Computed values

Compound	Space group	System	Theory	Result
LaAgCd	#189	-	PBEsol with the coupling to phonons	γ 13.13 mJ/(mol K²)
LiCuGa2Te4	#82	-	DFT-LDA	hole conductivity effective mass (directional harmonic mean) 0.226 m_e; Voigt–Reuss–Hill shear modulus 20.19 GPa; Young's modulus (Voigt–Reuss–Hill average) 52.92 GPa; highest zone-center phonon frequency of the computed cell 379.3 cm⁻¹; energy of mixing ΔE_mix (reference states: LiGaTe2 and CuGaTe2, both in space group I-42d) 8.267 meV atom⁻¹; Poisson's ratio (Hill) 0.311
WMnBe	Cmcm	double counting: fixed, kelvin: 600	PBEsol+DMFT at 600 K with a fixed double counting, paramagnetic	band gap of the paramagnetic state from DMFT 0.0 eV; DFT+DMFT mass enhancement factor 1.3; DMFT Sommerfeld coefficient per mole of formula units 9.3 mJ/(mol K²); largest long-time local moment (z component, paramagnetic DMFT) 0.5 Bohr magnetons; highest DMFT-calculated instantaneous local moment along the quantization axis 2.05 Bohr magnetons
K2SbO(PO4)	#129	-	r2SCAN meta-GGA	V/N 16.9 Å³ per atom
Bi2O2Se	I4/mmm	+0.75% biaxial strain in the (001) plane	HSE06@PBE	calculated Eg 1.09 eV
Ca4PtO6	R-3c	-	r2SCAN meta-GGA	formation energy -2.58 eV per atom
ordered Cs0.5Li0.5N3	#11	-	r²SCAN+rVV10	magnetic moment 0.00 μB per atom
ordered Cd0.5Zn0.5S	#115	-	SCAN	hole conductivity effective mass (directional harmonic mean) 0.365 m_e